DFT results

At the PBE0 level, C on O's site next to interstitial Li in beta-Ga2O3 (C2/m) (remark: the host may rearrange around C_O–Li_i(+4)) shows an association energy (C_{O}[+3] + Liᵢ[+1] ⇌ (C_{O}-Liᵢ)[+4], energy cost of separating the pair) of -0.90 eV.
At the DFT-HSE06 level, Ge on Si's site next to interstitial O in β-Si3N4 (P63/m) (remark: the host may rearrange around Ge_Si–O_i(-2); the host may rearrange around O_i(-2)) shows an association energy (Ge_{Si}[0] + Oᵢ[-2] ⇌ (Ge_{Si}-Oᵢ)[-2], energy cost of separating the pair) of 0.17 eV.
According to DFT-HSE06, the F–O complex (F_{C}–Oᵢ) in 4H-silicon carbide (P6₃mc) has an association energy (F_{C}[+1] + Oᵢ[0] ⇌ (F_{C}-Oᵢ)[+1], energy cost of separating the pair) of 5.16 eV and an association energy (F_{C}[0] + Oᵢ[0] ⇌ (F_{C}-Oᵢ)[0], energy cost of separating the pair) of 5.18 eV.
According to DFT-HSE06, C on O's site next to Ti on Hf's site in monoclinic HfO2 (P21/c) has an association energy (E_F at midgap, energy cost of separating the pair) of 1.64 eV and an association energy (neutral defects, energy cost of separating the pair) of 1.08 eV.